First-principles data

crystal; space group; theory; result
TiCuSi; Pnma; DFT (r2SCAN); "compliances at 0 K (S11) 5.19 1/TPa; compliances at 0 K (S22) 7.59 1/TPa; compliances at 0 K (S33) 5.15 1/TPa; compliances at 0 K (S12) -2.75 1/TPa; compliances at 0 K (S13) -0.06 1/TPa; compliances at 0 K (S23) -2.96 1/TPa"
TaRu7; P-6m2; DFT (r2SCAN); "compliances at 0 K (S11 + S12) 1.66 1/TPa; compliances at 0 K (S13) -0.53 1/TPa; compliances at 0 K (S33) 2.04 1/TPa"
Sc2Ni2Sn; P4/mbm; DFT (r2SCAN); "compliances at 0 K (S11 + S12) 7.21 1/TPa; compliances at 0 K (S13) -4.68 1/TPa; compliances at 0 K (S33) 13.5 1/TPa"
MAX-phase Zr2InN; -; DFT (r2SCAN); "compliances at 0 K (S11 + S12) 4.04 1/TPa; compliances at 0 K (S13) -1.62 1/TPa; compliances at 0 K (S33) 5.59 1/TPa"
rutile-type iridium oxide; -; DFT (r2SCAN); "compliances at 0 K (S11 + S12) 2.11 1/TPa; compliances at 0 K (S13) -0.66 1/TPa; compliances at 0 K (S33) 1.94 1/TPa"